Simulation summary

CaSnS$_{2}$ in P2$_{1}$/m (at 300 K) was studied in r²SCAN+rVV10, where its lattice thermal conductivity along the a axis within a single 100 nm grain equals 1.9 W m-1 K-1, its single-grain lattice thermal conductivity κ$_{l}$ (b axis, 100 nm grain) equals 2.5 W m-1 K-1 and its phonon thermal conductivity in the c direction inside one 100 nm grain equals 0.91 W m-1 K-1. MnAlO$_{3}$ in P-1 (at 600 K) was studied in r²SCAN+U, where its lattice thermal conductivity along the a axis within a single 100 nm grain equals 6.7 W m-1 K-1, its single-grain lattice thermal conductivity κ$_{l}$ (b axis, 100 nm grain) equals 6.4 W m-1 K-1 and its phonon thermal conductivity in the c direction inside one 100 nm grain equals 7.2 W m-1 K-1. Within DFT (r2SCAN), La$_{2}$O(CN$_{2}$)$_{2}$ in C2/c (at 300 K) is found to have a lattice thermal conductivity along the a axis within a single 100 nm grain of 2.4 W m-1 K-1, a single-grain lattice thermal conductivity κ$_{l}$ (b axis, 100 nm grain) of 2.5 W m-1 K-1 and a phonon thermal conductivity in the c direction inside one 100 nm grain of 2.6 W m-1 K-1. Within DFT (r2SCAN), BaMg$_{3}$(P$_{2}$O$_{7}$)$_{2}$ in P2$_{1}$/c (at 600 K) is found to have a lattice thermal conductivity along the a axis within a single 100 nm grain of 1.7 W m-1 K-1, a single-grain lattice thermal conductivity κ$_{l}$ (b axis, 100 nm grain) of 1.4 W m-1 K-1 and a phonon thermal conductivity in the c direction inside one 100 nm grain of 1.7 W m-1 K-1. Within r²SCAN+rVV10, CdIn$_{2}$SiAs$_{4}$ in I-42m (at 300 K) is found to have a lattice thermal conductivity along the a axis within a single 100 nm grain of 3.7 W m-1 K-1, a single-grain lattice thermal conductivity κ$_{l}$ (b axis, 100 nm grain) of 3.7 W m-1 K-1 and a phonon thermal conductivity in the c direction inside one 100 nm grain of 3.0 W m-1 K-1. cadmium orthoborate in Pnnm (at 600 K) was studied in DFT (r2SCAN), where its lattice thermal conductivity along the a axis within a single 100 nm grain equals 1.7 W m-1 K-1, its single-grain lattice thermal conductivity κ$_{l}$ (b axis, 100 nm grain) equals 1.7 W m-1 K-1 and its phonon thermal conductivity in the c direction inside one 100 nm grain equals 1.4 W m-1 K-1. melilite Sr$_{2}$CoSi$_{2}$O$_{7}$ (at 300 K) was studied in r²SCAN+U, where its lattice thermal conductivity along the a axis within a single 100 nm grain equals 1.7 W m-1 K-1, its single-grain lattice thermal conductivity κ$_{l}$ (b axis, 100 nm grain) equals 1.7 W m-1 K-1 and its phonon thermal conductivity in the c direction inside one 100 nm grain equals 1.5 W m-1 K-1. Within r²SCAN+U, MgZnV$_{4}$O$_{10}$ in Amm2 (at 600 K) is found to have a lattice thermal conductivity along the a axis within a single 100 nm grain of 1.9 W m-1 K-1, a single-grain lattice thermal conductivity κ$_{l}$ (b axis, 100 nm grain) of 2.7 W m-1 K-1 and a phonon thermal conductivity in the c direction inside one 100 nm grain of 1.5 W m-1 K-1.